Q: What does r2SCAN meta-GGA give for IrLaSi [P213, #198]?
A: The volume of the unit cell is 263.6 Å³, the number of atoms in the cell is 12 and the volume per atom is 21.97 Å³.